Computed values

Formula  Symmetry  Method  Remark  Result  experimental value
β-lithium aluminate  -  r2SCAN meta-GGA  -  ρ_calc 2.72 g cm⁻³; formation energy with respect to competing phases 6 meV/atom; cohesive energy (E_coh) 5.67 eV per atom  density = 2.685 g/cm³ (β, orthorhombic)
Co₀.₈₁B₀.₁₉ glass  -  r2SCAN meta-GGA  a learned potential made the glass  volumetric mass density 8.410 g cm⁻³; mean number of nearest neighbours 12.16; average distance between bonded atoms 2.405 Å; formation energy per atom (E_form) 0.044 eV per atom  -
Mo2 Os5 Th3  R-3m, rhombohedral  r2SCAN meta-GGA  -  ρ_calc 15.93 g cm⁻³; formation energy with respect to competing phases 133 meV/atom; cohesive energy (E_coh) 7.05 eV per atom  -
Sc4PSe3  Cmmm  r2SCAN meta-GGA  -  ρ_calc 4.64 g cm⁻³; formation energy with respect to competing phases 7 meV/atom; cohesive energy (E_coh) 5.23 eV per atom; density of states at the Fermi level 0.47 per eV per atom  -